hexagonal CaMoN2 in P63/mmc was studied in r2SCAN, where its total magnetic moment per atom equals 0.00 Bohr magnetons per atom. rhombohedral Al3B in R-3m was studied in r2SCAN, where its total magnetic moment per atom equals 0.00 Bohr magnetons per atom. rhombohedral Cs3MnZr7Cl20 in R-3c was studied in r2SCAN+rVV10, where its total magnetic moment per atom equals 0.00 Bohr magnetons per atom. Within revTPSS, trigonal VTi2Si2C5 in P3m1 (on the lattice of NbTi2Si2C5) is found to have a total magnetic moment per atom of 0.07 Bohr magnetons per atom. cubic Ir3Co in Pm-3m (on the lattice of Ir3Rh) was studied in PBEsol+SOC, where its total magnetic moment per atom equals 0.00 Bohr magnetons per atom. Within r2SCAN+rVV10, rhombohedral K3Pa3PuTe8 in R-3m is found to have a total magnetic moment per atom of 0.00 Bohr magnetons per atom. Within PBEsol, HfTa2TiO8 in P2/m (at 5 GPa) is found to have a total magnetic moment per atom of 0.11 Bohr magnetons per atom. Within r2SCAN, monoclinic Sr2TaP2 in C2/m is found to have a total magnetic moment per atom of 0.00 Bohr magnetons per atom. Within r2SCAN+U, rhombohedral La2MnSnO6 in R-3 is found to have a total magnetic moment per atom of 0.00 Bohr magnetons per atom. Within r2SCAN+rVV10, tetragonal Na2MnSnS4 in I-4 (+3% biaxial strain in the (001) plane) (remark: doubtful: it relaxed to a cell whose proportions differ from the given one's by over 8%) is found to have a total magnetic moment per atom of 0.00 Bohr magnetons per atom. MnInTiS3 in Cmcm was studied in r2SCAN, where its total magnetic moment per atom equals 0.00 Bohr magnetons per atom. cubic MnCo7 in Fm-3m was studied in LDA, where its total magnetic moment per atom equals 1.30 Bohr magnetons per atom. Sc4NiC2 in Cmcm was studied in r2SCAN, where its total magnetic moment per atom equals 0.23 Bohr magnetons per atom. Hf2Sb2N in P-3m1 was studied in r2SCAN, where its total magnetic moment per atom equals 0.00 Bohr magnetons per atom. Within r2SCAN, tetragonal LiCrSb4O8 in P-4b2 (remark: the magnetic order is undecided) is found to have a total magnetic moment per atom of 0.21 Bohr magnetons per atom. orthorhombic Fe3Al2Si4 in Cmcm was studied in RPBE, where its total magnetic moment per atom equals 0.00 Bohr magnetons per atom.